Q: What does r2SCAN give for Mn3Rh5B2 (space group P4/mbm)?
A: The unit cell volume is 252.6 Å³ and the number of atoms in the cell is 20.

Task: estimate the PET-MAD-S 1.6 (machine-learned potential) result for Sc3AgN (space group Pm-3m).
Answer: cell volume V 84.66 Å³ and number of atoms in the cell 5

Q: What does r2SCAN give for Sc6B8NF (space group P21/m)?
A: The unit cell volume (32 atoms) is 337.0 Å³.

Task: estimate the HSE06+D3 result for C₅H₄N₂O₃Te₂ (space group P1̄).
Answer: cell volume V 454.5 Å³, number of formula units Z 2 and volume per atom 14.20 Å³